Computed values

According to r2SCAN, Au1 La1 Si1 Zn2 (space group #44) has a volume of the conventional unit cell (10 atoms) of 193.4 Å³.
At the r2SCAN+rVV10 level, K1 Mg1 Sb1 (space group #129) shows a volume of the conventional unit cell of 188.2 Å³ and a number of atoms in the cell of 6.
According to PET-OMat-S (machine-learned potential), CsPbBr$_{3}$ (caesium lead bromide) (space group #63) has a conventional cell volume (20 atoms) of 814.5 Å³ and a volume per atom of 40.72 Å³.
According to r2SCAN, Cr9 K2 Pd1 S16 (space group #2) has a unit-cell volume (Z = 1) of 524.4 Å³ and a volume per atom of 18.73 Å³.
At the PBE level, PtNi3GeSi3 (space group Pm) shows a unit cell volume (8 atoms) of 107.5 Å³ and a volume per atom of 13.44 Å³.
At the r2SCAN level, Ge2 Si1 (space group #141) shows a volume of the conventional unit cell of 261.4 Å³ and a number of formula units Z of 4.
According to r2SCAN+rVV10, Na1 Si6 W3 (space group #123) has a conventional cell volume of 454.5 Å³ and a number of formula units Z of 3.
According to EAM (force field), Ti2Ni5 (space group R-3m) has a unit cell volume (hexagonal axes, Z = 3) of 274.7 Å³.